| Compound | Space group | Theory | Unit cell volume (Z = 2) [Å³] | Volume per atom [Å³] |
|---|---|---|---|---|
| rubidium protactinium iodide RbPaI6 | C2/m | r²SCAN+rVV10 | 751.5 | 46.97 |